Compound & Symmetry & Case & Functional & Remark & Result \\
\hline
AuCaSn & Imm2, #44 & - & DFT-r2SCAN & - & electrical resistivity along the a axis at room temperature 36 μΩ·cm; 300 K resistivity in the b direction 30 μΩ·cm; c-axis resistivity at room temperature 40 μΩ·cm \\
CoPW & Pnma, #62 & Ir in dilute solid solution & DFT-r2SCAN & it replaces Co & solution energy at the solubility limit 0.98 eV; solute relaxation volume 6.0 Å³ per solute atom \\
Cu₂IrY₈ & C2/m, #12 & - & DFT-r2SCAN & - & electric field gradient (EFG) Vzz at copper nuclei -4.24 ×10²¹ V/m²; quadrupole asymmetry parameter for copper 0.62; magnitude of the Cu quadrupole coupling constant 22.6 MHz; Cu NQR frequency ν_NQR (highest line) 12.0 MHz \\
HfN (hafnium nitride) & P6₃/mmc, #194 & - & DFT-r2SCAN & - & CIE L* 67; a* coordinate in CIELAB color space 14; color parameter b* 13; CIELAB chroma C* 19 \\
Al₂Ru₄TaTi & P4/mmm, #123 & - & DFT-r2SCAN & - & near-Fermi-level density of states (DOS, window half-width ≈ 0.4 eV) 0.602 states/eV per atom \\
ordered Ba₀.₈Sr₀.₂Zn & P4/mmm, #123 & - & DFT-r2SCAN & - & absorption cross section per unit volume of a small sphere in water from 400 to 700 nm 39 μm²/μm³; absorption cross section per unit volume of a small sphere in water from 700 to 1350 nm 7.7 μm²/μm³ \\
MgAs2 & I4122 & - & DFT-r2SCAN & - & frequency of the strongest Raman-active phonon 214 cm^-1; percentage contribution of the strongest mode to the total integrated Raman intensity 39; absolute Raman scattering efficiency of the strongest line 12000 ×10⁻⁹ per cm per sr; Raman scattering efficiency dS/dΩ summed over all modes 31000 ×10⁻⁹ per cm per sr; isotropic average of the electronic dielectric tensor 9.33 \\
Ag₄Ca₃In & P4/mmm, #123 & - & DFT-r2SCAN & - & PDOS(EF) of calcium 3d orbitals per eV per atom of Ca 0.50; PDOS(EF) of silver 4d orbitals per eV per atom of Ag 0.036; PDOS(EF) of indium 5s orbitals per eV per atom of In 0.054; PDOS(EF) of indium 5p orbitals per eV per atom of In 0.85 \\
La₂Be₂O₅ (lanthanum beryllate) & C2/c, #15 & - & r2SCAN+U ΔSCF, scaled to measurement & - & estimated position of the lowest-energy 4f–5d absorption of trivalent cerium 3.58 eV \\
Al₃GaP₂Sb₂ & R3m, #160 & - & DFT (LDA) & - & formation enthalpy -0.24 eV/atom \\
Fe4CoAlSi4 & R3m & (0001) surface & DFT-PBEsol & - & surface energy σ 2.31 J/m2 \\
Ag₄Si₂Sn₂Y₃ & Immm, #71 & - & DFT-r2SCAN & - & interband ε2 at 3 eV 16; interband ε2 at 5 eV 7.2 \\
Au₆PdV & P4/mmm, #123 & - & r2SCAN + spin-orbit coupling & - & MCA constant 0.22 MJ/m³; MCA energy 0.19 meV per magnetic atom \\
AlSSe₂Y₄ & P2/m, #10 & - & DFT-r2SCAN & - & interband ε2 at 3 eV 6.2; interband ε2 at 5 eV 5.7 \\
BiIn₁₂Sn₃ & P4/mmm, #123 & - & DFT-r2SCAN & - & PDOS(EF) of indium 5s orbitals per eV per atom of In 0.13; PDOS(EF) of indium 5p orbitals per eV per atom of In 0.28; PDOS(EF) of tin 5s orbitals per eV per atom of Sn 0.077; PDOS(EF) of tin 5p orbitals per eV per atom of Sn 0.44; PDOS(EF) of bismuth 6s orbitals per eV per atom of Bi 0.047; PDOS(EF) of bismuth 6p orbitals per eV per atom of Bi 0.55 \\
As₂Rb₂S₆Zr & P3̄, #147 & at 300 K & r2SCAN+rVV10 & - & third- to second-order force ratio F3/F2 in percent at classical thermal displacements 20; percentage of the inverse lifetime of heat-carrying phonons due to four-phonon collisions 17; coherence contribution to lattice thermal conductivity in percent 19 \\
AsBeNa & P6₃/mmc, #194 & mobile holes (h⁺) & r2SCAN + spin-orbit coupling & - & maximum PF/τ at room temperature with a Seebeck coefficient of at least 100 μV/K in magnitude 7.3 ×10¹⁰ W/(m K² s); maximum PF/τ at 600 K with a Seebeck coefficient of at least 100 μV/K in magnitude 32 ×10¹⁰ W/(m K² s) \\
Al₃Mn & I4/mmm, #139 & (110) face & DFT-r2SCAN & - & surface energy σ 1.18 J/m2 \\
delafossite CuO₂Y & R3̄m, #166 & - & DFT-HSE06 & - & magnetic moment per atom 0.00 μB per atom \\
perovskite yttrium scandate & - & Mg atom occupying an Y lattice site & r2SCAN with HSE06 band edges & - & (-/0) charge transition level above the VBM 0.88 eV; (-/0) charge transition level below the CBM 5.45 eV \\
Co₂V₂Zn & P4/mbm, #127 & - & DFT-r2SCAN & - & real part ε1 of the complex permittivity for 633 nm light 1.4; imaginary part of the relative permittivity at 633 nm 36 \\
BiF₇Ga₂O & Imm2, #44 & - & DFT-r2SCAN & - & average electron effective mass 0.94 m_0 \\
InSb (indium antimonide) & - & In 3d core level, reference: indium, in space group 139 & DFT-r2SCAN & - & BE relative to the VBM 444.11 eV; core-level binding energy shift 0.21 eV; initial-state contribution to the core-level shift -0.16 eV; final-state contribution to the core-level shift 0.37 eV \\
film of Fm3̄m YH₂(111) on P6₃mc AlN(101̄0) & - & - & r2SCAN+rVV10 with HSE06 band edges & this method failed a lab check: a barrier's change between two metals on one substrate & electron barrier height 1.77 eV; hole barrier height 3.88 eV \\